Calculated properties

americium(III) chloride in P6₃/m | r2SCAN meta-GGA | mean Bader basin volume (Am) 18.8 Å³ | mean Bader basin volume (Cl) 26.3 Å³
LaPdSb in P63/mmc | r2SCAN+rVV10 | mean Bader basin volume (La) 22.5 Å³ | mean Bader basin volume (Pd) 23.6 Å³ | mean Bader basin volume (Sb) 29.5 Å³
dimolybdenum nitride in Pmmn | r2SCAN meta-GGA | mean Bader basin volume (Mo) 13.5 Å³ | mean Bader basin volume (N) 9.0 Å³
NiHI3 in P-1 | r2SCAN+U+rVV10 | mean Bader basin volume (Ni) 12.7 Å³ | mean Bader basin volume (H) 6.2 Å³ | mean Bader basin volume (I) 40.7 Å³